First-principles data

RbY3(CN2)5(100) (P21/m) | r2SCAN | energy of adsorption of H2O using the density functional chosen for this attempt -0.94 eV